At the BEEF-vdW level, TiCu2 (space group P6/mmm) shows a unit cell volume of 40.86 Å³ and a number of atoms in the cell of 3.